Task: estimate the r²SCAN result for Ba2SiN2 in Cmce, No. 64 (remark: may be too low, without LO-TO splitting).
Answer: phonon cut-off frequency ν_max 877 cm^-1

Task: estimate the MS2 result for NbIrTiAl in F-43m, No. 216 (remark: not the ground state).
Answer: enthalpy of formation -0.47 eV/atom

Q: What does r²SCAN+rVV10 give for La3As2P in Immm, No. 71?
A: The dNN(La–P) is 3.04 Å and the dNN(La–As) is 3.07 Å.

Task: estimate the r²SCAN result for the (001) surface of LiCu2Sn in Pmmn.
Answer: work function Φ 4.14 eV

Task: estimate the r²SCAN+rVV10 result for LiPaUSe4 in Imma, No. 74.
Answer: maximum spin moment within an atomic sphere 2.57 Bohr magnetons

Task: estimate the HSE06+SOC result for CsCl-type barium telluride.
Answer: intrinsic charge-carrier density (ni, 900 K) 1.2e+16 per cm³

Q: What does r²SCAN give for ZrIrCu in Imma, No. 74?
A: The K0 is 204 GPa.

Q: What does r²SCAN give for the (0001) face of YZnSn in P63/mmc, No. 194 (Y termination above Zn)?
A: The work function Φ is 3.14 eV.

Task: estimate the r²SCAN result for Mn6AlGe in P4/mmm, No. 123.
Answer: site-resolved magnetic moment (Al) 0.06 Bohr magnetons and site-resolved magnetic moment (Ge) -0.05 Bohr magnetons

Q: What does r²SCAN give for the (110) face of Cs2NbVS5 in Cm, No. 8?
A: The surface energy per unit area is 0.17 J/m^2.

Q: What does r²SCAN give for Ca5Tl4Sn in P4/mmm, No. 123?
A: The volume per atom is 28.6 A^3/atom.

Task: estimate the r²SCAN result for Ti5Sn3 in P63/mcm, No. 193.
Answer: worst-axis ρ0λ 33.9 ×10⁻¹⁶ Ω m²